According to DFT (r2SCAN), intermetallic NbAu4 in I4/mmm has an ε2 at 3 eV excluding the intraband (Drude) term of 15 and an ε2 at 5 eV excluding the intraband (Drude) term of 5.3.
According to DFT (r2SCAN), Hf10Ga6C in P-31m has an ε2 at 3 eV excluding the intraband (Drude) term of 13 and an ε2 at 5 eV excluding the intraband (Drude) term of 8.3.